Calculated properties

## GeSiC in P3m1, No. 156
DFT-r2SCAN results
remark: without LO-TO splitting
highest phonon wavenumber at q = 0 (without LO–TO splitting): 743 cm^-1

## TiCrB2 in Amm2, No. 38
DFT-r2SCAN results
density of electronic states at εF: 0.17 per eV per atom

## Ca8Pt2Si in Cm, No. 8
DFT-r2SCAN results
plasma energy ħω_p: 1.97 eV
Fermi-surface rms average of vF: 3.09 ×10⁵ m/s
ρ0λ product: 42.1 ×10⁻¹⁶ Ω m²
minimum plasma frequency: 1.10 eV
highest plasma frequency ωp in any direction: 2.55 eV
ρλ along the most favorable axis: 26.1 ×10⁻¹⁶ Ω m²

## BaCuTe2O7 in Ama2, No. 40
DFT-r2SCAN results
Cu NQCC (absolute value): 59.7 MHz
highest zero-field quadrupole resonance frequency of the Cu nuclei: 29.9 MHz